r2SCAN run on AlBeIr2 [#225] finished: conventional cell volume = 195.4 Å³, number of atoms in the cell = 16, volume per atom = 12.21 Å³
LDA run on LiNaKP [#160] finished: volume of the conventional unit cell (hexagonal axes) = 293.3 Å³, number of formula units Z = 3
PBEsol run on Ti2NbHfC4 [#2] finished: volume of the conventional unit cell = 86.08 Å³, number of formula units Z = 1
HSE06 run on Ba2AlGa3O8 [P1] finished: cell volume V = 218.8 Å³, number of formula units Z = 1
r²SCAN+U run on tetragonal tungsten(VI) oxide [#130] finished: cell volume V (16 atoms) = 216.5 Å³
r²SCANh run on NbBi7La8Ca8Ba8O48 [#12] finished: volume of the unit cell (Z = 2) = 2434 Å³
PET-OMat-S (machine-learned potential) run on NbTa2C3 [#71] finished: cell volume V (12 atoms) = 135.6 Å³
r2SCAN run on Ni2Nd2GeSi [#187] finished: volume of the conventional unit cell = 119.0 Å³, number of formula units Z = 1
r2SCAN run on PbHf3 [#223] finished: conventional cell volume (8 atoms) = 176.5 Å³, volume per atom = 22.06 Å³
PBE run on Ta2VRu3B3 [Pmma] finished: unit cell volume = 213.1 Å³, number of formula units Z = 2
r2SCAN run on LaP [Pm-3m] finished: volume of the conventional unit cell (2 atoms) = 48.51 Å³, volume per atom = 24.25 Å³
MACE-MPA-0 (machine-learned potential) run on MgZr3N4 [I4/mmm] finished: cell volume V (Z = 2) = 188.9 Å³